[rMS-RPBEl] CsRbLi2Zn2O4 (#21): unit cell volume = 312.9 Å³, number of atoms in the cell = 20
[DFT (PBEsol)] scandium titanium nitride ScTiN2 (#123): unit cell volume (Z = 1) = 40.61 Å³, volume per atom = 10.15 Å³
[TM] rocksalt SrO (#225): unit-cell volume (Z = 4) = 138.3 Å³
[PET-OMat-S (machine-learned potential)] thallium silver nickel fluoride TlAgNiF4 (#107): unit cell volume (Z = 2) = 217.5 Å³
[DFT (PBEsol)] Zn2STe (#122): conventional cell volume = 370.9 Å³, number of formula units Z = 4, volume per atom = 23.18 Å³
[DFT (PBEsol)] intermetallic Ti5VGa2 (#6): cell volume = 243.8 Å³, number of formula units Z = 2
[r2SCAN meta-GGA] intermetallic TiFeCo2 (#225): volume of the unit cell (Z = 4) = 197.4 Å³
[vdW-DF3-opt2] CaSb2Br2 (#164): volume of the unit cell = 169.5 Å³, number of atoms in the cell = 5, volume per atom = 33.90 Å³
[DFT (PBEsol)] HfSiN2O (#8): unit cell volume (Z = 4) = 283.7 Å³
[DFT-LDA] SnCSi14 (P-42m): unit cell volume (16 atoms) = 302.3 Å³
[DFT-LDA] Se4TeO (#5): unit cell volume (24 atoms) = 565.4 Å³
[r2SCAN meta-GGA] intermetallic TaVNi (#63): conventional cell volume (24 atoms) = 333.1 Å³